At the r2SCAN level, InAu4Ca (Cmmm) shows an optical reflectivity R at 450 nm of 65 %, an optical reflectivity R at 550 nm of 67 %, an optical reflectivity R at 633 nm of 70 % and an optical reflectivity R at 650 nm of 70 %.
At the r2SCAN+rVV10 level, Sc2PBr2 (P-3m1) shows an optical reflectivity R at 450 nm of 19 %, an optical reflectivity R at 550 nm of 24 %, an optical reflectivity R at 633 nm of 22 % and an optical reflectivity R at 650 nm of 22 %.
According to r2SCAN, Au12Mg3Sc (P4/mmm) has an optical reflectivity R at 450 nm of 50 %, an optical reflectivity R at 550 nm of 64 %, an optical reflectivity R at 633 nm of 75 % and an optical reflectivity R at 650 nm of 77 %.
At the r2SCAN level, DyNiAl4 (Cmcm) shows an optical reflectivity R at 450 nm of 58 %, an optical reflectivity R at 550 nm of 57 %, an optical reflectivity R at 633 nm of 56 % and an optical reflectivity R at 650 nm of 56 %.
At the r2SCAN level, TiNiGe (Pnma) shows an optical reflectivity R at 450 nm of 50 %, an optical reflectivity R at 550 nm of 54 %, an optical reflectivity R at 633 nm of 54 % and an optical reflectivity R at 650 nm of 55 %.
At the r2SCAN level, AgPtCaSr (F-43m) shows an optical reflectivity R at 450 nm of 45 %, an optical reflectivity R at 550 nm of 57 %, an optical reflectivity R at 633 nm of 60 % and an optical reflectivity R at 650 nm of 60 %.
According to r2SCAN, RuMg2Er2 (I4/mmm) has an optical reflectivity R at 450 nm of 58 %, an optical reflectivity R at 550 nm of 56 %, an optical reflectivity R at 633 nm of 60 % and an optical reflectivity R at 650 nm of 61 %.
At the r2SCAN level, Ca2La3Pt2 (C2/m) shows an optical reflectivity R at 450 nm of 46 %, an optical reflectivity R at 550 nm of 57 %, an optical reflectivity R at 633 nm of 61 % and an optical reflectivity R at 650 nm of 62 %.